formula; symmetry; method; remark; result
Ca2MoInN; P4/mmm; PET-OMat-S (machine-learned potential); -; volume of the conventional unit cell (5 atoms) 101.5 Å³
ilmenite-type ZnGeO3; #148; LDA; -; "conventional cell volume (hexagonal axes, Z = 6) 287.8 Å³; volume per atom 9.592 Å³"
TeSO4; #46; SevenNet-0 (machine-learned potential); -; "cell volume 380.7 Å³; number of atoms in the cell 24; volume per atom 15.86 Å³"
Ru7Co; Fm-3m; HISS; -; conventional cell volume (Z = 4) 407.3 Å³
Ti-Au-Al compound TiAuAl; #216; LAK; -; "unit cell volume 229.1 Å³; number of formula units Z 4; volume per atom 19.09 Å³"
Sc2TeS2; #71; r2SCAN+rVV10; -; "conventional cell volume 248.7 Å³; number of formula units Z 2"
Ge-II; -; PET-OMAD-S (machine-learned potential); -; "volume of the conventional unit cell 73.27 Å³; number of atoms in the cell 4"
MgAgGe (magnesium silver germanide); #129; r²SCAN; -; "conventional cell volume 113.4 Å³; number of formula units Z 2"
KInSi (potassium indium silicide); #187; PET-MAD-S 1.6 (machine-learned potential); -; "volume of the unit cell 92.84 Å³; number of formula units Z 1"
anatase-type SnO2; #141; SCAN+rVV10; -; unit cell volume (12 atoms) 162.5 Å³
NaCr2F6; C2/c; r²SCAN; -; "cell volume V 431.3 Å³; number of atoms in the cell 36"
PtNiGe2; Pmn21; PBE; -; "cell volume V 123.4 Å³; number of formula units Z 2; volume per atom 15.43 Å³"
LiFeO2; R-3m; r2SCAN+U; -; volume of the conventional unit cell (hexagonal axes, 12 atoms) 98.76 Å³
CrO2Cl2; #42; PBE; -; volume of the conventional unit cell (20 atoms) 660.8 Å³
Cu3GeS4; #31; MACE-MPA-0 (machine-learned potential); -; "volume of the unit cell 296.1 Å³; number of formula units Z 2"
LaOsN2; P4/mmm; r²SCAN; -; "cell volume 57.28 Å³; number of atoms in the cell 4"
Ti3ZnC (titanium zinc carbide); #63; r²SCAN; -; unit cell volume (20 atoms) 280.4 Å³
inverse spinel SnZn2O4; #91; r²SCAN; -; unit cell volume (Z = 4) 324.0 Å³
Ca3Sb2P; #173; PET-OMat-S (machine-learned potential); -; "unit cell volume 361.6 Å³; number of formula units Z 2; volume per atom 30.13 Å³"
NbSi2C3; #186; r²SCAN; -; cell volume (Z = 2) 139.6 Å³
Ni-Pt-Cu compound NiPt2Cu3; #47; HSE12s; doubtful; "unit cell volume 79.86 Å³; number of formula units Z 1"
Ag7Pt; C2/m; EAM (force field); -; "volume of the conventional unit cell (16 atoms) 264.0 Å³; volume per atom 16.50 Å³"
In8As7Sb; P-4m2; SevenNet-0 (machine-learned potential); -; cell volume V (16 atoms) 487.8 Å³
InP3; R-3m; PBEsol; -; "cell volume (hexagonal axes, 24 atoms) 469.7 Å³; volume per atom 19.57 Å³"
Cs2SeF2BrCl3; #42; PBEsol; -; "unit cell volume 1046 Å³; number of formula units Z 4"
Ag3PSe4; #31; r²SCAN; -; "cell volume V 390.1 Å³; number of formula units Z 2; volume per atom 24.38 Å³"
SnPb2STe2; #156; LDA; -; "conventional cell volume 174.7 Å³; number of formula units Z 1; volume per atom 29.12 Å³"
PtPdGe; P-62m; PBE; -; "cell volume 141.5 Å³; number of formula units Z 3; volume per atom 15.72 Å³"
Ta3Li3Se4S2; #160; r²SCAN; -; "cell volume V (hexagonal axes, Z = 3) 619.9 Å³; volume per atom 17.22 Å³"
LaScO3 (lanthanum scandium oxide); #161; MACE-MPA-0 (machine-learned potential); -; cell volume (hexagonal axes, Z = 6) 408.9 Å³
HfTiZr2O2 (hafnium titanium zirconium oxide); #1; PBEsol; -; "unit-cell volume 175.4 Å³; number of formula units Z 2"
Sn2SSe; #166; PET-OMat-S (machine-learned potential); -; cell volume V (hexagonal axes, 12 atoms) 316.4 Å³